Calculated properties

crystal & symmetry & functional & ΔE$_{f}$ [eV per atom] \\
\hline
rhombohedral MgPb$_{4}$S$_{5}$ & R$\bar{3}$m, No. 166 & r²SCAN & -0.83 \\
tetragonal Br$_{3}$Ca$_{2}$CdSb & P4/mmm, No. 123 & GGA-PBEsol & -1.39 \\
cubic CuW$_{3}$ & Pm$\bar{3}$n, No. 223 & PET-OMAD-S (machine-learned potential) & 0.27 \\
orthorhombic AgBa$_{2}$ & Pnma, No. 62 & r2SCAN+rVV10 & -0.15 \\
tetragonal CaLa$_{4}$Te$_{5}$ & I4/m, No. 87 & r2SCAN+rVV10 & -1.84 \\
Cd3CoFe8O16 & P-4m2 & r2SCAN+U & -1.58 \\
cubic Al$_{12}$NiSc$_{4}$ & Im$\bar{3}$m, No. 229 & r²SCAN & -0.49 \\
SnZn3S4 & P-43m & r²SCAN & -0.66 \\
Y6C3S2 & C2/m & r²SCAN & -1.23 \\
tetragonal Fe$_{4}$Ir & I4/m, No. 87 & SevenNet-0 (machine-learned potential) & -0.12 \\
orthorhombic F$_{7}$FeGe & Imma, No. 74 & r2SCAN+U+rVV10 & -2.59 \\
CoFeLa2Ge4 & #38 & r²SCAN & -0.59 \\
tetragonal La$_{5}$Rh$_{2}$Sb & I4/mcm, No. 140 & r²SCAN & -0.82 \\
cubic Laves phase LaPt$_{2}$ & - & optB86b-vdW & -1.10 \\
cubic IrNiScY & F$\bar{4}$3m, No. 216 & r²SCAN & -0.70 \\
La2IrPd3Si4 & P-4m2 & r²SCAN & -0.96 \\